| Formula | Space group | Functional | Width of the energy window where the principal components of Re ε differ in sign [eV] | Chroma √(a*² + b*²) | CIELAB lightness | a* | CIE 1976 colour parameter b* | Smallest principal value of ħω_p [eV] |
|---|---|---|---|---|---|---|---|---|
| trigonal AgSn$_{2}$Sb$_{3}$ | #164 | r2SCAN | 0.00 | 0.0 | 92.5 | 0.00 | 0.0 | 6.92 |
| NbSiSe | P4/nmm | r2SCAN | 0.24 | 7 | 69 | 3 | -6 | 1.31 |